DFT results

Compound	Symmetry	Case	Method	Remark	Result	experimental value
Y₃ZnAl₂	No. 164	-	r²SCAN	-	plasma energy ħω_p 3.15 eV; root-mean-square Fermi velocity 4.27 ×10⁵ m/s; resistivity–mean free path product (ρλ) 23.6 ×10⁻¹⁶ Ω m²; lowest Drude plasma frequency 3.06 eV; max. plasma freq. 3.33 eV; ρλ product along the best axis 23.2 ×10⁻¹⁶ Ω m²	-
Ba₄BiO₆	No. 167	-2.4% biaxial strain in the (10-10) plane	MACE-MPA-0 (machine-learned potential)	-	E_strained − E_unstrained 9.375 meV/atom; average in-plane normal stress (+ tensile, − compressive) -3.283 GPa	-
gallium(010)/ML tungsten disulfide	-	-	r2SCAN+rVV10	-	work per unit area to rigidly separate the interface 0.353 J/m²; equilibrium interlayer distance deq 3.098 Å; work function Φ of the contact 4.803 eV	-
Na₂CaSnAs₂	No. 26	-	r2SCAN+rVV10	-	avg. Bader vol. (Na) 10.6 Å3; avg. Bader vol. (Ca) 14.9 Å3; avg. Bader vol. (Sn) 32.7 Å3; avg. Bader vol. (As) 41.0 Å3	-
Sr₂Ca₃As₄	No. 14	-	r2SCAN+rVV10	-	hole eff. mass (11° from [10−1]) 0.43 m₀; hole eff. mass (16° from [101]) 1.4 m₀; effective hole mass parallel to b 2.0 m₀	-
Sc2ZrAuN	P4/mmm	-	r²SCAN	-	interband contribution to ε2 at 3 eV 7.4; interband contribution to ε2 at 5 eV 8.9	-
amorphous Si88Na12 oxide	-	-	r²SCAN	a learned potential made the glass	zero-frequency dielectric constant 4.508	-
Sc₂GaSb	No. 63	-3.6% uniaxial strain along [001], other dimensions held	CHGNet 0.3.0 (machine-learned potential)	-	E_strained − E_unstrained 7.500 meV/atom; uniaxial stress σ (positive in tension) -3.088 GPa	-
rhombohedral aluminum carbide	-	-	r²SCAN	-	E_form -0.22 eV/atom	formation enthalpy -215.8 kJ/mol, or -0.3195 eV/atom (298 K)
HgBe₄I₁₀	No. 12	-	r²SCAN	-	bulk modulus B 5 GPa	-
Sn₅As₄S	No. 139	-	r²SCAN	-	calculated band gap including spin-orbit coupling 0.00 eV	-
C2N2Se	Cmce	at 8 GPa	rVV10	-	lowest Γ-point phonon frequency excluding acoustic modes (imaginary reported as negative) -25.92 cm^-1	-